- Sb2Te5 in C2/m: r²SCAN+rVV10 shear modulus 7.4 GPa, Young's modulus 18.0 GPa, Poisson ratio 0.21, density 5.34 g/cm³, hydrostatic bulk modulus 5.7 GPa, universal anisotropy index 10
- Mg2Mn(PO4)2 in P2_1/c: r²SCAN+U electron density of states mass 0.50 m_e, effective density of conduction states at 300 K 9e+18 per cm³, distance to the next conduction band of its spin 1.16 eV, hole density of states mass 19 m_e, effective density of valence states at 300 K 2.1e+21 per cm³, distance to the next valence band of its spin 0.36 eV
- La3As2S in Immm: r²SCAN+rVV10 colour CIELAB (L*) 61, colour CIELAB (a*) -1, colour CIELAB (b*) 1, colour CIELAB (C*) 2
- Eu(SeO3)Br in Pnma: r2SCAN hole mass (along a) 12 m_e, hole mass (along b) 21 m_e, hole mass (along c) 22 m_e